Ti<sub>4</sub>Pd<sub>2</sub>N (space group Fd-3m); r²SCAN; spontaneous magnetization: 0.14 T; degree of spin polarisation at the Fermi energy: 27 %
Ti<sub>4</sub>WCo<sub>5</sub> (space group P4/mmm); r²SCAN; spontaneous magnetization: 0.54 T; degree of spin polarisation at the Fermi energy: 58 %
ScNbSn (space group P4/nmm); r²SCAN; spontaneous magnetization: 0.098 T; degree of spin polarisation at the Fermi energy: 29 %
AcScZn<sub>2</sub>Al<sub>2</sub> (space group P-3m1); r²SCAN; spontaneous magnetization: 0.033 T; degree of spin polarisation at the Fermi energy: -20 %
Ti<sub>12</sub>In<sub>3</sub>Al (space group P4/mmm); r²SCAN; spontaneous magnetization: 0.68 T; degree of spin polarisation at the Fermi energy: 12 %
RbAgPuCl<sub>5</sub> (space group C2/c); r²SCAN+U; spontaneous magnetization: 0.22 T
Eu<sub>3</sub>(BO<sub>3</sub>)<sub>2</sub> (space group C2/c); r²SCAN; spontaneous magnetization: 1.65 T
RbZnRuBr6 (space group P312); r²SCAN+rVV10; spontaneous magnetization: 0.041 T
Ca3Hg (space group Pnma); r²SCAN; spontaneous magnetization: 0.004 T; degree of spin polarisation at the Fermi energy: 52 %
TiV<sub>5</sub>Mo<sub>2</sub> (space group I4/mmm); r²SCAN; spontaneous magnetization: 0.30 T; degree of spin polarisation at the Fermi energy: -17 %
MnAuZn<sub>2</sub> (space group I-4m2); r²SCAN; spontaneous magnetization: 0.78 T; degree of spin polarisation at the Fermi energy: -27 %
Mg<sub>30</sub>ZnVO<sub>32</sub> (space group P4/mmm); r²SCAN+U; spontaneous magnetization: 0.058 T
Ti<sub>3</sub>TaFe<sub>2</sub> (space group P4/mmm); r²SCAN; spontaneous magnetization: 0.037 T; degree of spin polarisation at the Fermi energy: 16 %
Ba<sub>2</sub>VSe<sub>4</sub> (space group P2<sub>1</sub>/m); r²SCAN+rVV10; spontaneous magnetization: 0.055 T
CrTa<sub>2</sub>F<sub>12</sub> (space group P-1); r²SCAN+U+rVV10; spontaneous magnetization: 0.23 T
Ni<sub>6</sub>AuZn<sub>2</sub> (space group C2/m); r²SCAN; spontaneous magnetization: 0.27 T; degree of spin polarisation at the Fermi energy: -57 %